Calculated properties

BaLa2Mn6Si6 (space group I4/mmm) was studied in r2SCAN meta-GGA, where its normalized volume derivative of the magnetic moment, (V/M)(dM/dV) equals 0.44 and its inverse volume compressibility equals 62.1 GPa.
Zr4Co3Zn (space group Pmm2) was studied in r2SCAN meta-GGA, where its normalized volume derivative of the magnetic moment, (V/M)(dM/dV) equals 2.81 and its inverse volume compressibility equals 123 GPa.